Calculated properties

According to hybrid DFT (HSE06), rhombohedral C1 Cd1 N2 (No. 166) (+3% shear strain between [0001] and [11-20]) has a min. optical phonon freq. at Γ (imag. as negative) of 176.9 cm^-1.
According to DFT (r2SCAN), YSbO4 (C2/c) has a static dielectric constant ε0 of 14.
At the HSE06+SOC level, conduction-band electrons in orthorhombic Ag3 Se2 Ta1 Te2 (No. 35) shows a S at carrier concentration 1e+18 cm⁻³ and T = 300 K of -577 μV/K, a S at carrier concentration 1e+19 cm⁻³ and T = 300 K of -382 μV/K, a S at carrier concentration 1e+20 cm⁻³ and T = 300 K of -208 μV/K and a S at carrier concentration 1e+21 cm⁻³ and T = 300 K of -66 μV/K.
At the DFT (r2SCAN) level, the 121Sb nuclear gamma resonance (NGR) spectrum of tetragonal In1 La6 Sb1 (No. 123) shows a Sb isomer shift relative to InSb of 1.47 mm/s, a quadrupolar coupling constant at the Sb nucleus of 0.67 mm/s, an EFG Vzz (Sb) of -1.53 ×10²¹ V/m² and an EFG asymmetry parameter η at the Sb site of 0.00.